compound, symmetry, method, lowest zone-center optical phonon frequency (negative if imaginary) [cm⁻¹]
tetragonal TaMo2W, "P4/mmm, tetragonal", LDA, 115.9